Computed values

F-43m SiC(100) grown on Pnna GeAsSe(001) by r²SCAN+rVV10 -> shortest distance across 1.85 Å
Im-3m W(100) grown on R-3c Al2O3(01-12), lattice match 2 by r²SCAN+rVV10 -> shortest distance across 2.14 Å, interface dipole 0.952 eV
R-3m Bi(01-12) grown on Fm-3m NaI(110) by r²SCAN+rVV10 -> shortest distance across 3.52 Å, interface dipole 0.145 eV
Pnma Ni2Si(101) grown on R-3m Bi2Te2S(0001) by r²SCAN+rVV10 -> shortest distance across 2.42 Å
Fm-3m Ag(100) grown on Pm-3m BaSnO3(100) by r²SCAN+rVV10 -> shortest distance across 2.42 Å, interface dipole -0.0146 eV
F-43m BP(100) grown on P4/nmm NdOCl(001) by r²SCAN+rVV10 -> shortest distance across 3.15 Å
P6_3/mmc Mg(0001) grown on P-3m1 HfSe2(0001) by r²SCAN+rVV10 -> shortest distance across 2.76 Å, interface dipole -1.20 eV
P6_3/mmc Cr2AlC(0001) grown on R-3m Bi2Te3(0001) by r²SCAN+rVV10 -> shortest distance across 2.55 Å, interface dipole 0.0773 eV
C2/m Hf2Te(100) on Pnma LaYO3(110) by r²SCAN+rVV10 -> shortest distance across 2.03 Å, interface dipole 2.93 eV
Fd-3m MgAl2O4(100) grown on F-43m InP(100), lattice match 2 by r²SCAN+rVV10 -> shortest distance across 2.14 Å
P63/mmc PtSb(10-10) on Fm-3m GeTe(100) by r²SCAN+rVV10 -> shortest distance across 2.84 Å, interface dipole 0.07 eV
Fd-3m Si(100) grown on I4mm Pb2ZrTiO6(100) [perovskite (110)] by r²SCAN+rVV10 -> shortest distance across 1.65 Å